* PdPt4Au in P4/mmm: r2SCAN volume of the unit cell (Z = 1) 93.48 Å³